Simulation summary

PBE predicts that MgHfN2 (I-42d, No. 122) has a unit cell volume (Z = 4) of 228.0 Å³ and a volume per atom of 14.25 Å³.
r2SCAN gives Mg2LaPt2 (Fmmm) a unit cell volume of 422.6 Å³ and a number of atoms in the cell of 20.
PET-OMat-S (machine-learned potential) gives Mo2RuTe4 (P-1) a unit cell volume of 360.8 Å³ and a number of formula units Z of 2.
PET-OMat-S (machine-learned potential) gives ordered MgPbS1.5Se0.5 (R3m, No. 160) a unit cell volume (hexagonal axes) of 712.7 Å³ and a number of atoms in the cell of 24.
PET-OMat-S (machine-learned potential) gives MgZrCo4 (F-43m, No. 216) a unit cell volume (Z = 4) of 321.3 Å³.
MACE-MPA-0+D3(BJ) (machine-learned potential) gives HfGeO4 (P-42_1m, No. 113) a unit cell volume of 131.3 Å³ and a number of atoms in the cell of 12.
PET-OMAD-S (machine-learned potential) predicts that PbGeBi2Te5 (P1, No. 1) has a unit cell volume (18 atoms) of 592.8 Å³.
PET-OMat-S (machine-learned potential) predicts that InGa2AlAs4 (P-42m) has a unit cell volume (8 atoms) of 201.1 Å³ and a volume per atom of 25.13 Å³.
LDA predicts that Ba6SiGeO2 (P4/mmm, No. 123) has a unit cell volume of 287.6 Å³, a number of formula units Z of 1 and a volume per atom of 28.76 Å³.
SevenNet-0 (machine-learned potential) gives paraelectric hexagonal YMnO3 a unit cell volume of 130.5 Å³, a number of formula units Z of 2 and a volume per atom of 13.05 Å³.
r2SCAN predicts that FeB3 (P2_1/m, No. 11) has a unit cell volume of 57.76 Å³ and a number of atoms in the cell of 8.
r²SCAN+rVV10 gives CsHf12B16Sb8 (P-3m1) a unit cell volume (37 atoms) of 644.9 Å³ and a volume per atom of 17.43 Å³.